DFT results

triclinic RuGa<sub>2</sub>Sb<sub>6</sub> [P-1] by r2SCAN+rVV10 => unit cell volume 235.4 Å³, number of atoms in the cell 9, volume per atom 26.16 Å³
monoclinic Ni<sub>2</sub>Cu<sub>3</sub> [C2/m] by PET-OMat-S (machine-learned potential) => unit cell volume 112.9 Å³, number of atoms in the cell 10, volume per atom 11.29 Å³
monoclinic La<sub>2</sub>PdGa [P2<sub>1</sub>/m] by r2SCAN => conventional cell volume 214.8 Å³, number of formula units Z 2, volume per atom 26.85 Å³
tetragonal Lu<sub>2</sub>Y<sub>2</sub>FeCo<sub>3</sub>C<sub>4</sub> [P-4m2] by r2SCAN => unit cell volume (24 atoms) 357.6 Å³, volume per atom 14.90 Å³
orthorhombic Au<sub>2</sub>SiS<sub>3</sub> [Cmc2<sub>1</sub>] by r2SCAN+rVV10 => unit-cell volume 535.4 Å³, number of formula units Z 4
Ir2InGe [P4/mmm] by PBEsol => unit cell volume (4 atoms) 61.63 Å³, volume per atom 15.41 Å³
tetragonal SrNi<sub>2</sub>Si<sub>4</sub> [I4/mmm] by r2SCAN => unit cell volume (Z = 2) 259.7 Å³
tetragonal KTlCl<sub>4</sub> [I4<sub>1</sub>/a] by PBEsol => cell volume (24 atoms) 724.4 Å³, volume per atom 30.19 Å³
tetragonal AuInTe<sub>2</sub> [I-42m] by r2SCAN+rVV10 => cell volume V (Z = 4) 533.8 Å³
tetragonal ZnNiO<sub>2</sub> [P4/mmm] by r2SCAN => cell volume (Z = 1) 37.44 Å³
tetragonal CdPbP<sub>2</sub> [I-42d] by SG4 => unit cell volume (Z = 4) 422.4 Å³, volume per atom 26.40 Å³
orthorhombic LaNiGe<sub>3</sub> [Fmm2] by HSE06 => volume of the conventional unit cell (20 atoms) 373.3 Å³
monoclinic Y<sub>3</sub>Au<sub>2</sub>Ge<sub>4</sub> [C2/m] by PBEsol => unit cell volume 373.0 Å³, number of atoms in the cell 18
rhombohedral Zr<sub>5</sub>Sn<sub>2</sub>C<sub>3</sub> [R-3m] by PET-OMAD-S (machine-learned potential) => cell volume V (hexagonal axes) 499.3 Å³, number of atoms in the cell 30
monoclinic Sn<sub>5</sub>S<sub>6</sub> [C2/m] by PBEsol => volume of the unit cell (22 atoms) 546.2 Å³, volume per atom 24.83 Å³
TiSiO4 [I41md] by SevenNet-0+D3(BJ) (machine-learned potential) => unit cell volume 219.2 Å³, number of formula units Z 4
Sr2RuNbO6 [P4/mmm] by r2SCAN => volume of the conventional unit cell 127.4 Å³, number of formula units Z 1, volume per atom 12.74 Å³
orthorhombic MgScAlS<sub>4</sub> [Imma] by PET-OMAD-S (machine-learned potential) => unit cell volume 550.7 Å³, number of formula units Z 4, volume per atom 19.67 Å³
Cu (copper) by GFN1-xTB (tight binding) => unit cell volume 55.90 Å³, number of atoms in the cell 4
monoclinic RhPt<sub>5</sub> [C2/m] by BLYP => conventional cell volume 196.6 Å³, number of atoms in the cell 12
monoclinic Ti<sub>4</sub>OS<sub>7</sub> [P2<sub>1</sub>/m] by r2SCAN => cell volume (Z = 2) 470.4 Å³
orthorhombic PbBiO<sub>2</sub>Cl [Cmmm] by r2SCAN+rVV10 => volume of the conventional unit cell 385.8 Å³, number of atoms in the cell 20
spinel titanium(IV) sulfide by PBE => cell volume V 946.0 Å³, number of formula units Z 16
CrB-type YCo [Cmcm] by r2SCAN => cell volume (8 atoms) 160.8 Å³
cubic Ti<sub>3</sub>W<sub>5</sub> [Im-3m] by r2SCAN => cell volume V (16 atoms) 253.9 Å³
tetradymite-type Hf<sub>2</sub>PTe<sub>2</sub> by LDA => unit cell volume (hexagonal axes, Z = 3) 344.4 Å³, volume per atom 22.96 Å³
tetragonal RaNH [I4mm] by PBEsol => cell volume 111.1 Å³, number of atoms in the cell 6
cubic barium tin oxide by r2SCAN => conventional cell volume (5 atoms) 70.73 Å³
tetragonal Fe<sub>2</sub>MnGeN [I4/mcm] by SevenNet-0 (machine-learned potential) => cell volume V 219.0 Å³, number of atoms in the cell 20
tetragonal Rb<sub>4</sub>NaAgLi<sub>2</sub>Te<sub>4</sub> [I-42m] by PBEsol => unit cell volume (Z = 2) 786.1 Å³, volume per atom 32.75 Å³
InSc2Al4N7 [R3m] by PBEsol => cell volume (hexagonal axes, 42 atoms) 513.1 Å³
rhombohedral PbPtSeTe [R3m] by PET-OMAD-S (machine-learned potential) => volume of the conventional unit cell (hexagonal axes) 290.7 Å³, number of atoms in the cell 12